DFT results

[r²SCAN] Cs2ZrF6 (cesium zirconium fluoride) (P-3m1, no. 164): unit cell volume (9 atoms) = 176.7 Å³, volume per atom = 19.63 Å³
[MS2] Mg-Ti-Ga compound MgTiGa2 (P4/mmm, no. 123): unit cell volume = 64.67 Å³, number of formula units Z = 1
[rev-vdW-DF2] Sn6O5Se (Amm2): unit cell volume (24 atoms) = 476.0 Å³
[rev-vdW-DF2] Ti3SiC2 (P63/mmc): unit cell volume (12 atoms) = 143.3 Å³, volume per atom = 11.94 Å³
[LDA] La2GaAlS6 (C2/m): unit cell volume (20 atoms) = 400.1 Å³
[r²SCAN] TaTiSi (tantalum titanium silicide) (P4/nmm, no. 129): unit cell volume (Z = 2) = 99.17 Å³
[r2SCAN+U] Bi16Ni7VO48 (bismuth nickel vanadium oxide) (C2/m, no. 12): unit cell volume (144 atoms) = 1829 Å³
[GFN1-xTB (tight binding)] C4Ge4Si7Sn (P3m1, no. 156): unit cell volume = 271.3 Å³, number of formula units Z = 1